Simulation summary

r²SCAN gives AlGaIn4As6 (No. 8) (pressurized to 2 GPa) a calculated lowest direct bandgap of 0.629 eV.
GGA-PBE predicts that Au2Ag2Ba3Li2 (No. 139) has a total magnetic moment per atom of 0.0 Bohr magnetons per atom.